Calculated properties

compound & space group & system & theory & remark & result \\
\hline
B1 MgO(100)/cubic GaAs(110) junction & - & - & r2SCAN+rVV10 & - & work of separation 0.30 J/m²; shortest distance across 3.05 Å; interface dipole -0.10 eV \\
cubic K₄GeSe₄ & No. 218 & V_{K}, 8e site (0.15, 0.15, 0.15) & r2SCAN+rVV10 with HSE06 band edges & further charges may be stable & zero phonon line (electron capture at charge 0) 2.05 eV; relaxation energy (electron capture at charge 0) 0.75 eV; mean phonon energy (electron capture at charge 0) 20 meV; lower bound on the Huang Rhys factor (electron capture at charge 0) 37.8; classical barrier to nonradiative capture (electron capture at charge 0) 0.57 eV; emission peak if radiative (electron capture at charge 0) 1.30 eV \\
orthorhombic In₄Y & No. 74 & - & r2SCAN & metallic, and in good metals electrons carry most of the heat & bulk over shear modulus 3.03; longitudinal sound speed 3.32 km/s; transverse sound speed 1.59 km/s; mean sound speed 1.79 km/s; Debye temperature 182 K; minimum lattice thermal conductivity 0.42 W/(m K) \\
tetragonal AlPt₂ScCa & No. 119 & V_{Al}×, 45-atom cell, chemical potentials of the pure elements & r2SCAN+SOC & doubtful: it includes the strain energy of another functional's geometry & formation energy 2.07 eV \\
AuSbO2 & R-3m & -1% biaxial strain in the (0001) plane & MACE-MPA-0 (machine-learned potential) & - & energy relative to the unstrained cell 1.005 meV/atom; mean in-plane stress, positive in tension -0.924 GPa \\
argutite (germanium oxide) & - & N_{O}-Si_{Ge} pair & HSE06 & N_O–Si_Ge(+4) has rearranged away from the named sites & net spin moment (charge +4) 1 μB \\
orthorhombic SnCuSbS₄(110) slab & No. 74 & top layer SnSbS₄, then Cu and, on the other side, top layer Cu, then SnSbS₄ & r2SCAN & - & mean surface energy 0.30 J/m²; mean tensile surface stress averaged over directions 0.0 N/m \\
Ba13Sn8Si6As22 & I-42m & As vacancy, site 8i at 0.17 0.17 0.97, in the growth that favours it most & r2SCAN+rVV10 with HSE06 band edges & - & formation energy with Fermi level in mid gap 1.11 eV \\
Y2Co2Cu & Immm & (101) surface, ending in half a plane of Cu over Y & r2SCAN & - & moment within spheres of topmost atoms (Co) 1.52 μB \\
monoclinic MgSr₂BaI₈ & No. 10 & - & r2SCAN+rVV10 & - & energy above hull 76 meV/atom; cohesive energy 3.36 eV/atom; density 4.22 g/cm³; formation energy with spin-orbit coupling -1.709 eV/atom \\
CaAg2GeS4 & I222 & - & r2SCAN & - & volume 21.9 Å³ per atom \\
orthorhombic Mn₅Ti₆Si & No. 59 & - & r2SCAN & - & elastic constant (C11) 202 GPa; elastic constant (C12) 82.7 GPa; elastic constant (C13) 64.4 GPa; elastic constant (C22) 239 GPa; elastic constant (C23) 78.1 GPa; elastic constant (C33) 216 GPa \\